DFT results

When S vacancy in TlTaS3 (space group Pnma) (site 4c at 0.25 0.25 0.79, in the growth that favours it most) is calculated with r2SCAN with HSE06 band edges (remark: further charges may be stable), the formation energy in the +2 charge state with the Fermi level at the valence band maximum is -1.13 eV, the formation energy in the +1 charge state with the Fermi level at the valence band maximum is -0.05 eV and the formation energy in the 0 charge state with the Fermi level at the valence band maximum is 1.04 eV.
We ran r2SCAN+rVV10 with HSE06 band edges on TlInTe2(100) (I4/mcm) grown on Ge2Sb2Te5(0001) (P-3m1) and found that its hole barrier from TlInTe2 into Ge2Sb2Te5 is -0.79 eV and its electron barrier from Ge2Sb2Te5 into TlInTe2 is -0.21 eV.
When ordered Y2Se0.5S2.5 (space group Immm) is calculated with r2SCAN+rVV10, the DOS effective mass m_d* of the conduction band is 1.0 m_0, the conduction band effective density of states N_c at 300 K is 2.5e+19 cm^-3, the splitting between the lowest and second-lowest conduction bands is 2.30 eV, the hole eff. mass is 0.67 m_0, the hole density-of-states effective mass is 1.5 m_0 and the N_v at 300 K is 4.4e+19 cm^-3.
We ran PET-OMat-S (machine-learned potential) on InAl3PSb3 (space group R3m) and found that its atomic volume is 29.0 Å³/atom.
When NiAu2Sb6 (space group P-31m) is calculated with PET-OMat-S (machine-learned potential), the formation enthalpy is -0.06 eV per atom.
We ran r2SCAN+rVV10 on GdTa6Cl18 (space group R-3) and found that its net magnetization is 0.15 T.
We ran r2SCAN+rVV10 and r2SCAN on Rb2PdI2Br4 (space group I4/mmm) and found that its centre wavenumber of the strongest Raman band is 131 cm-1, its area fraction of the most intense Raman line in per cent is 99, its scattering efficiency of the strongest Raman-active phonon is 4.5e+06 ×10⁻⁹ per cm per sr, its total Raman scattering efficiency is 4.5e+06 ×10⁻⁹ per cm per sr and its Tr(ε_∞)/3 is 9.98.
When Ba2CaPo3 (space group P-3m1) is calculated with r2SCAN + spin-orbit coupling, the energy separation of the spin-split valence bands is 0.00 meV, the valence-band spin-splitting coefficient α is 0.00 eV Å, the CB spin splitting is 0.00 meV and the coefficient α of the linear-in-k spin splitting in the conduction band is 0.00 eV Å.
We ran HSE on Ga3AsTeSe2 (space group Cm) and found that its calculated lowest direct bandgap is 0.92 eV, its bandgap calculated with spin–orbit coupling (SOC) is 0.84 eV and its calculated lowest direct bandgap including spin-orbit interaction is 0.84 eV.
When FeCu5 (space group C2/m) is calculated with r²SCAN, the elastic stiffness constant C11 is 218 GPa, the elastic stiffness constant C12 is 128 GPa, the elastic stiffness constant C13 is 134 GPa, the elastic stiffness constant C22 is 280 GPa, the elastic stiffness constant C23 is 76.6 GPa and the elastic stiffness constant C33 is 265 GPa.
We ran r2SCAN + spin-orbit coupling on ordered Cd0.25Zn0.75O (space group Pmn2_1) (remark: The undoped crystal's own electrons and holes change the coefficient by 10 μV/K or more up to 10¹⁹ per cm³ at 900 K, and the second set's often at heavier doping and lower temperature too. Those values, of which some even have their sign reversed, hang on the gap, and on giving electrons and holes the same relaxation time. r2SCAN usually makes a gap too narrow. HSE06 gives these bands a gap of 1.98 eV) and found that its undoped electrical conductivity over relaxation time at 600 K is 0.0035 ×10¹⁸ per Ω m s and its undoped electrical conductivity over relaxation time at 900 K is 0.080 ×10¹⁸ per Ω m s.
We ran r2SCAN and r2SCAN+rVV10 on Ba2CaAs2 (space group P21/c) and found that its optical dielectric constant is 7.15, its ε_ion is 9.29, its n is 2.67, its birefringence magnitude is 0.056, its sub-gap reflectivity R is 0.208 and its electronic dipole polarizability is 28.2 Å³ per formula unit.